{"formula": "non-crystalline Sn10As50Sb7Te33 (at.%)", "xc": "r2SCAN+rVV10", "remark": "a learned potential made the glass", "specific heat capacity in the harmonic approximation at 100 K [J/g·K]": 0.191, "specific heat capacity in the harmonic approximation at 150 K [J/g·K]": 0.219, "specific heat capacity in the harmonic approximation at 200 K [J/g·K]": 0.231, "specific heat capacity in the harmonic approximation at 250 K [J/g·K]": 0.237, "specific heat capacity in the harmonic approximation at 300 K [J/g·K]": 0.241, "specific heat capacity in the harmonic approximation at 400 K [J/g·K]": 0.245}
{"formula": "non-crystalline (HfO2)0.742(La2O3)0.258", "xc": "r2SCAN+rVV10", "remark": "a learned potential made the glass", "specific heat capacity in the harmonic approximation at 100 K [J/g·K]": 0.135, "specific heat capacity in the harmonic approximation at 150 K [J/g·K]": 0.194, "specific heat capacity in the harmonic approximation at 200 K [J/g·K]": 0.237, "specific heat capacity in the harmonic approximation at 250 K [J/g·K]": 0.269, "specific heat capacity in the harmonic approximation at 300 K [J/g·K]": 0.291, "specific heat capacity in the harmonic approximation at 400 K [J/g·K]": 0.318}
{"formula": "non-crystalline (Al2O3)0.504(SiO2)0.496", "xc": "r2SCAN+rVV10", "remark": "a learned potential made the glass", "specific heat capacity in the harmonic approximation at 500 K [J/g·K]": 0.998, "specific heat capacity in the harmonic approximation at 600 K [J/g·K]": 1.06}
{"formula": "non-crystalline Zr0.61Al0.39O0.829N0.651", "xc": "r2SCAN+rVV10", "remark": "a learned potential made the glass", "specific heat capacity in the harmonic approximation at 500 K [J/g·K]": 0.609, "specific heat capacity in the harmonic approximation at 600 K [J/g·K]": 0.633}
{"formula": "non-crystalline (In2O3)0.562(MgO)0.438", "xc": "r2SCAN+rVV10", "remark": "a learned potential made the glass", "specific heat capacity in the harmonic approximation at 100 K [J/g·K]": 0.176, "specific heat capacity in the harmonic approximation at 150 K [J/g·K]": 0.265, "specific heat capacity in the harmonic approximation at 200 K [J/g·K]": 0.333, "specific heat capacity in the harmonic approximation at 250 K [J/g·K]": 0.382, "specific heat capacity in the harmonic approximation at 300 K [J/g·K]": 0.416, "specific heat capacity in the harmonic approximation at 400 K [J/g·K]": 0.459}
{"formula": "non-crystalline (Nb2O5)0.62(La2O3)0.38", "xc": "r2SCAN+rVV10", "remark": "a learned potential made the glass", "specific heat capacity in the harmonic approximation at 100 K [J/g·K]": 0.186, "specific heat capacity in the harmonic approximation at 150 K [J/g·K]": 0.270, "specific heat capacity in the harmonic approximation at 200 K [J/g·K]": 0.333, "specific heat capacity in the harmonic approximation at 250 K [J/g·K]": 0.379, "specific heat capacity in the harmonic approximation at 300 K [J/g·K]": 0.413, "specific heat capacity in the harmonic approximation at 400 K [J/g·K]": 0.457}
{"formula": "amorphous Ga51Si30W19 oxide", "xc": "r2SCAN+rVV10", "remark": "a learned potential made the glass", "specific heat capacity in the harmonic approximation at 500 K [J/g·K]": 0.563, "specific heat capacity in the harmonic approximation at 600 K [J/g·K]": 0.590}
{"formula": "non-crystalline Si0.72Y0.28O0.78N0.72", "xc": "r2SCAN+rVV10", "remark": "a learned potential made the glass", "specific heat capacity in the harmonic approximation at 500 K [J/g·K]": 0.746, "specific heat capacity in the harmonic approximation at 600 K [J/g·K]": 0.791}
{"formula": "non-crystalline (ZnO)0.624(In2O3)0.127(SnO2)0.22(Ga2O3)0.029", "xc": "r2SCAN+rVV10", "remark": "a learned potential made the glass", "specific heat capacity in the harmonic approximation at 500 K [J/g·K]": 0.489, "specific heat capacity in the harmonic approximation at 600 K [J/g·K]": 0.503}
{"formula": "non-crystalline (SnO2)0.83(In2O3)0.117(Ga2O3)0.053", "xc": "r2SCAN+rVV10", "remark": "a learned potential made the glass", "specific heat capacity in the harmonic approximation at 100 K [J/g·K]": 0.158, "specific heat capacity in the harmonic approximation at 150 K [J/g·K]": 0.236, "specific heat capacity in the harmonic approximation at 200 K [J/g·K]": 0.297, "specific heat capacity in the harmonic approximation at 250 K [J/g·K]": 0.343, "specific heat capacity in the harmonic approximation at 300 K [J/g·K]": 0.377, "specific heat capacity in the harmonic approximation at 400 K [J/g·K]": 0.420}
{"formula": "amorphous Zr39La22Si20Y19 oxide", "xc": "r2SCAN+rVV10", "remark": "a learned potential made the glass", "specific heat capacity in the harmonic approximation at 100 K [J/g·K]": 0.187, "specific heat capacity in the harmonic approximation at 150 K [J/g·K]": 0.281, "specific heat capacity in the harmonic approximation at 200 K [J/g·K]": 0.353, "specific heat capacity in the harmonic approximation at 250 K [J/g·K]": 0.406, "specific heat capacity in the harmonic approximation at 300 K [J/g·K]": 0.444, "specific heat capacity in the harmonic approximation at 400 K [J/g·K]": 0.495}
{"formula": "non-crystalline (Ga2O3)0.639(SnO2)0.361", "xc": "r2SCAN+rVV10", "remark": "a learned potential made the glass", "specific heat capacity in the harmonic approximation at 500 K [J/g·K]": 0.542, "specific heat capacity in the harmonic approximation at 600 K [J/g·K]": 0.561}
{"formula": "a-Fe79Nb2Cu1Si4B14 (at.%)", "xc": "DFT (r2SCAN)", "remark": "a learned potential made the glass", "specific heat capacity in the harmonic approximation at 500 K [J/g·K]": 0.482, "specific heat capacity in the harmonic approximation at 600 K [J/g·K]": 0.490}
{"formula": "non-crystalline Ge30Te9Se61 (at.%)", "xc": "r2SCAN+rVV10", "remark": "a learned potential made the glass", "specific heat capacity in the harmonic approximation at 500 K [J/g·K]": 0.300, "specific heat capacity in the harmonic approximation at 600 K [J/g·K]": 0.302}
{"formula": "non-crystalline As28Sb8Te40Se24 (at.%)", "xc": "r2SCAN+rVV10", "remark": "a learned potential made the glass", "specific heat capacity in the harmonic approximation at 100 K [J/g·K]": 0.192, "specific heat capacity in the harmonic approximation at 150 K [J/g·K]": 0.218, "specific heat capacity in the harmonic approximation at 200 K [J/g·K]": 0.230, "specific heat capacity in the harmonic approximation at 250 K [J/g·K]": 0.236, "specific heat capacity in the harmonic approximation at 300 K [J/g·K]": 0.239, "specific heat capacity in the harmonic approximation at 400 K [J/g·K]": 0.243}
{"formula": "non-crystalline Ge11Sb43Te21Se25 (at.%)", "xc": "r2SCAN+rVV10", "remark": "a learned potential made the glass", "specific heat capacity in the harmonic approximation at 100 K [J/g·K]": 0.185, "specific heat capacity in the harmonic approximation at 150 K [J/g·K]": 0.208, "specific heat capacity in the harmonic approximation at 200 K [J/g·K]": 0.218, "specific heat capacity in the harmonic approximation at 250 K [J/g·K]": 0.223, "specific heat capacity in the harmonic approximation at 300 K [J/g·K]": 0.226, "specific heat capacity in the harmonic approximation at 400 K [J/g·K]": 0.229}
{"formula": "non-crystalline Ge40As22Se38 (at.%)", "xc": "r2SCAN+rVV10", "remark": "a learned potential made the glass", "specific heat capacity in the harmonic approximation at 500 K [J/g·K]": 0.324, "specific heat capacity in the harmonic approximation at 600 K [J/g·K]": 0.326}
{"formula": "non-crystalline Si55C45 (at.%, ρ = 2.680 g/cm³)", "xc": "r2SCAN+rVV10", "remark": "a learned potential made the glass", "specific heat capacity in the harmonic approximation at 500 K [J/g·K]": 0.990, "specific heat capacity in the harmonic approximation at 600 K [J/g·K]": 1.05}
{"formula": "non-crystalline (Ta2O5)0.587(TeO2)0.413", "xc": "r2SCAN+rVV10", "remark": "a learned potential made the glass", "specific heat capacity in the harmonic approximation at 500 K [J/g·K]": 0.362, "specific heat capacity in the harmonic approximation at 600 K [J/g·K]": 0.375}
{"formula": "non-crystalline Ge44Si22Se34 (at.%)", "xc": "r2SCAN+rVV10", "remark": "a learned potential made the glass", "specific heat capacity in the harmonic approximation at 500 K [J/g·K]": 0.371, "specific heat capacity in the harmonic approximation at 600 K [J/g·K]": 0.375}
{"formula": "non-crystalline (ZnO)0.718(In2O3)0.282", "xc": "r2SCAN+rVV10", "remark": "a learned potential made the glass", "specific heat capacity in the harmonic approximation at 500 K [J/g·K]": 0.477, "specific heat capacity in the harmonic approximation at 600 K [J/g·K]": 0.489}
{"formula": "non-crystalline Al0.73Hf0.27O1.251N0.256", "xc": "r2SCAN+rVV10", "remark": "a learned potential made the glass", "specific heat capacity in the harmonic approximation at 100 K [J/g·K]": 0.151, "specific heat capacity in the harmonic approximation at 150 K [J/g·K]": 0.249, "specific heat capacity in the harmonic approximation at 200 K [J/g·K]": 0.336, "specific heat capacity in the harmonic approximation at 250 K [J/g·K]": 0.407, "specific heat capacity in the harmonic approximation at 300 K [J/g·K]": 0.462, "specific heat capacity in the harmonic approximation at 400 K [J/g·K]": 0.536}
{"formula": "non-crystalline (Al2O3)0.446(B2O3)0.207(SiO2)0.264(SrO)0.083", "xc": "r2SCAN+rVV10", "remark": "a learned potential made the glass", "specific heat capacity in the harmonic approximation at 500 K [J/g·K]": 0.988, "specific heat capacity in the harmonic approximation at 600 K [J/g·K]": 1.05}
{"formula": "non-crystalline Ge48Se5S47 (at.%)", "xc": "r2SCAN+rVV10", "remark": "a learned potential made the glass", "specific heat capacity in the harmonic approximation at 500 K [J/g·K]": 0.448, "specific heat capacity in the harmonic approximation at 600 K [J/g·K]": 0.452}